Computed values

Crystal  Space group  Method  Magnetic anisotropy constant K [MJ/m³]
CrAu3  I4/mmm  r2SCAN+SOC  1.00